Simulation summary

According to r2SCAN+rVV10, cubic LaMg(111) covered by cubic YB₆(111) has a work of separation (WoS) of 2.35 J m⁻², a shortest nearest-neighbour distance across the interface of 2.53 Å and a work function difference (film minus the substrate) of 1.01 eV.
According to r2SCAN+rVV10, rhombohedral GeSb₂Te₄(0001) covered by tetragonal Si₃Ge(112) [diamond structure (110)] has a work of separation (WoS) of 0.587 J m⁻², a shortest nearest-neighbour distance across the interface of 2.56 Å and an interfacial dipole of 0.308 eV.
At the r2SCAN+rVV10 level, trigonal Pr₂O₂S(011̄1) covered by rhombohedral In₆WO₁₂(112̄0) shows a work of separation (WoS) of 1.20 J m⁻², a shortest nearest-neighbour distance across the interface of 2.17 Å and an interfacial dipole of -0.56 eV.
At the r2SCAN+rVV10 level, Fm-3m CsF(110) on Immm CsS(101), fit 2 shows a work of separation (WoS) of 0.446 J m⁻², a shortest nearest-neighbour distance across the interface of 2.76 Å and an interfacial dipole of 0.466 eV.